Computed values

Within AM05, ZrIrCu [Cmcm] is found to have a volume of the conventional unit cell (Z = 4) of 191.9 Å³. orthorhombic SrPbPI [Pmm2, No. 25] was studied in PBE+D3(BJ), where its volume of the conventional unit cell (4 atoms) equals 172.8 Å³ and its volume per atom equals 43.21 Å³. Within r²SCAN+D4, Ga4AlN2Sb3 [R3m] is found to have a volume of the conventional unit cell (hexagonal axes) of 625.5 Å³, a number of formula units Z of 3 and a volume per atom of 20.85 Å³. Within HSE12, monoclinic CuV$_{2}$Te$_{4}$ [C2/m, No. 12] is found to have a volume of the conventional unit cell (Z = 2) of 337.9 Å³. Within DFT-r2SCAN, monoclinic PuNbO$_{4}$ [C2/c, No. 15] is found to have a volume of the conventional unit cell (24 atoms) of 315.4 Å³ and a volume per atom of 13.14 Å³. Within GFN1-xTB (tight binding), orthorhombic In$_{5}$GaP$_{5}$Sb [Pmm2, No. 25] is found to have a volume of the conventional unit cell (12 atoms) of 320.9 Å³ and a volume per atom of 26.74 Å³. Within DFT-PBEsol, CuMgPdSn [F-43m] is found to have a volume of the conventional unit cell of 257.8 Å³, a number of atoms in the cell of 16 and a volume per atom of 16.11 Å³. Within PET-OMat-S (machine-learned potential), orthorhombic SnZn$_{4}$Se$_{5}$ [Imm2, No. 44] is found to have a volume of the conventional unit cell of 521.9 Å³ and a number of formula units Z of 2. trigonal Hf$_{4}$SnSe$_{6}$Te$_{4}$ [P3m1, No. 156] was studied in rev-vdW-DF2, where its volume of the conventional unit cell equals 410.2 Å³ and its number of formula units Z equals 1. monoclinic Ta$_{10}$NbV [C2/m, No. 12] was studied in DFT-PBEsol, where its volume of the conventional unit cell (24 atoms) equals 414.3 Å³ and its volume per atom equals 17.26 Å³. Hf2TaNbC4 [Pmm2] was studied in MACE-MPA-0 (machine-learned potential), where its volume of the conventional unit cell equals 94.86 Å³, its number of formula units Z equals 1 and its volume per atom equals 11.86 Å³. Within DFT-r2SCAN, cubic ScRh$_{2}$Cu [Fm-3m, No. 225] is found to have a volume of the conventional unit cell (Z = 4) of 231.0 Å³. Within DFT (LDA), monoclinic NbMoW$_{2}$S$_{3}$Se$_{5}$ [Pm, No. 6] is found to have a volume of the conventional unit cell of 229.3 Å³ and a number of formula units Z of 1. Within r²SCAN+rVV10, monoclinic Y$_{6}$BiSb$_{3}$Te$_{2}$ [C2/m, No. 12] is found to have a volume of the conventional unit cell (24 atoms) of 711.4 Å³. orthorhombic ordered Zr$_{0.5}$Ti$_{0.5}$O$_{2}$ [Cmmm, No. 65] was studied in DFT-PBEsol, where its volume of the conventional unit cell (12 atoms) equals 138.6 Å³. rhombohedral BiScIrO$_{6}$ [R3, No. 146] was studied in DFT-HSE06, where its volume of the conventional unit cell (hexagonal axes, 27 atoms) equals 366.9 Å³. Within PET-MAD-S 1.6 (machine-learned potential), rhombohedral AgI$_{3}$ [R-3m, No. 166] is found to have a volume of the conventional unit cell (hexagonal axes, Z = 3) of 479.6 Å³ and a volume per atom of 39.97 Å³. Within DFT-PBEsol, orthorhombic La$_{2}$CuSi [Pmmm, No. 47] is found to have a volume of the conventional unit cell (4 atoms) of 94.45 Å³. Within DFT-PBE, orthorhombic tin monosulfide [Pnma, No. 62] is found to have a volume of the conventional unit cell (Z = 4) of 208.8 Å³. hexagonal Ti$_{2}$Al [P6$_{3}$/mmc, No. 194] was studied in r²SCAN+D3(BJ), where its volume of the conventional unit cell equals 96.74 Å³, its number of atoms in the cell equals 6 and its volume per atom equals 16.12 Å³. triclinic Bi$_{2}$S$_{6}$O$_{21}$ [P-1, No. 2] was studied in DFT-r2SCAN, where its volume of the conventional unit cell (Z = 2) equals 783.0 Å³ and its volume per atom equals 13.50 Å³. orthorhombic NiCoIr$_{2}$O$_{6}$ [Pmn2$_{1}$, No. 31] was studied in r²SCAN+U, where its volume of the conventional unit cell (Z = 8) equals 812.8 Å³ and its volume per atom equals 10.16 Å³. Within DFT-r2SCAN, tetragonal Zr$_{4}$Ir [P-42$_{1}$c, No. 114] is found to have a volume of the conventional unit cell of 217.8 Å³ and a number of atoms in the cell of 10. Within DFT (LDA), tetragonal Li$_{2}$ZnCdAs$_{2}$ [P-4m2, No. 115] is found to have a volume of the conventional unit cell of 107.0 Å³ and a number of formula units Z of 1.